Computed values

Compound  Symmetry  System  lab value  Method  Remark  Result
La2SnO5  P2_1/c, monoclinic  -  -  r2SCAN+rVV10  -  mean atomic volume 13.7 A^3/atom
BaNi2AsP  I4mm, tetragonal  -  -  DFT (r2SCAN)  -  enthalpy of formation -0.81 eV/atom
Th2S3 (dithorium trisulfide)  Pnma, orthorhombic  -  formation enthalpy -1082.7 kJ/mol (298 K)  HSEsol  -  enthalpy of formation -2.22 eV/atom
Ni5GaAl2  Cmmm  -  -  DFT (r2SCAN)  -  EFG Vzz (Ga) 5.07 ×10²¹ V/m²; EFG asymmetry parameter η at the Ga site 0.08; Ga quadrupolar coupling magnitude 20.9 MHz; highest pure quadrupole resonance frequency of gallium 10.5 MHz; EFG Vzz (Al) 0.49 ×10²¹ V/m²; EFG asymmetry parameter η at the Al site 0.16
L12 Mn3Ge  Pm-3m, cubic  -  Mn3Ge (D0_22, I4/mmm): saturation moment per atom 0.23 μB (298 K, composition Mn3.4Ge)  TM  -  magnetization M 1.34 μB/atom
Ba2RhAuN  P4/mmm  -  -  r2SCAN+rVV10  -  enthalpy of formation -0.72 eV/atom
BaSr2Pd2  Cmc2_1, orthorhombic  -  -  hybrid DFT (HSE06)  doubtful: it includes the strain energy of another functional's geometry  enthalpy of formation -0.57 eV/atom
Ba2SrAg3In9  Fmm2  -  -  PET-MAD-S 1.6 (machine-learned potential)  -  lowest ω_opt(Γ) (< 0 if imaginary) 36.83 1/cm
W5Mo4Fe  P4/mmm, tetragonal  fixed Nb5Mo4Fe cell  -  DFT (PBEsol)  -  magnetization M 0.22 μB/atom
In2VTe4  P-3m1, trigonal  -  -  r2SCAN+rVV10  -  root-mean-square displacement of In along one axis at 0 K 0.043 Å; root-mean-square displacement of V along one axis at 0 K 0.047 Å; root-mean-square displacement of Te along one axis at 0 K 0.041 Å
GeNb2Te4  P21/c  As on Te's site, site 4e at 0.06 0.01 0.38  -  r2SCAN+rVV10 with HSE06 band edges  -  (0/-) thermodynamic transition level above the valence band edge 0.03 eV; (0/-) thermodynamic transition level below the conduction band edge 0.21 eV
La2Ge3Si  Pmm2, orthorhombic  -  -  DFT (r2SCAN)  -  average net Bader charge per La atom 1.46 e; average net Bader charge per Ge atom -0.78 e; average net Bader charge per Si atom -0.58 e